Simulation summary

With PBEsol+SOC, we obtain for Fe2RuCd3 (#123) (remark: another spin order may be lower) a net moment of 5.71 μB/formula unit.